compound  symmetry  system  method  result
Ba3Al2P4  Pnma  at 300 K  r2SCAN+rVV10  cubic forces at classical thermal displacements percent of harmonic 20; four phonon percent of heat carrying phonons scattering 5; tunnelling percent of conductivity 8
Sr4Te3  R-3m  uniaxially strained by -1% along [11-20]  PET-MAD-S 1.6 (machine-learned potential)  lowest optical phonon at the zone centre (negative if imaginary) 37.21 cm⁻¹